Calculated properties

| compound | symmetry | system | functional | result |
|---|---|---|---|---|
| Zr4Cu3P8 | P-4m2 | - | DFT-r2SCAN | resistivity times mean free path along worst axis 109 ×10⁻¹⁶ Ω m² |
| RbLaO2 | R-3m | neutral Rb vacancy, Rb-rich | DFT-r2SCAN | unrelaxed formation energy 3.68 eV; change of net moment 0.9 μB |
| IrSbS | Pca21 | - | HSE06+SOC | undoped conductivity over relaxation time (900 K) 0.00013 ×10¹⁸ per Ω m s |
| CsSrVO4 | P21/m | - | DFT-r2SCAN | quadrupole coupling size (Sr) 31.0 MHz; highest NQR line (Sr) 5.10 MHz; field gradient Vzz (V) -3.03 ×10²¹ V/m²; field gradient's asymmetry (V) 0.11; quadrupole coupling size (V) 3.81 MHz; highest NQR line (V) 0.815 MHz |